DFT results

## IrO4Rb4 (C2/m, no. 12)
DFT-LDA results
volume of the unit cell: 353.4 Å³
number of formula units Z: 2
volume per atom: 19.64 Å³

## elpasolite Br6Cs2NaY (Fm-3m, no. 225)
DFT-LDA results
conventional cell volume (Z = 4): 1324 Å³

## Pd4Se (P-421c)
HSE results
volume of the conventional unit cell: 156.8 Å³
number of formula units Z: 2

## SO2 (sulfur dioxide) (Ama2, no. 40)
GGA-PBEsol results
unit cell volume: 176.4 Å³
number of atoms in the cell: 12
volume per atom: 14.70 Å³

## Ta4Pd (I4/mmm)
HSE12s results
unit cell volume (10 atoms): 174.1 Å³

## BGa3P6Sb2 (Pmm2, no. 25)
GGA-PBEsol results
volume of the unit cell (12 atoms): 245.7 Å³
volume per atom: 20.47 Å³

## Al2C (P-3m1, no. 164)
GGA-PBEsol results
cell volume: 36.65 Å³
number of atoms in the cell: 3
volume per atom: 12.22 Å³

## MnNi (R-3m, no. 166)
MEAM (force field) results
volume of the conventional unit cell (hexagonal axes, 12 atoms): 140.4 Å³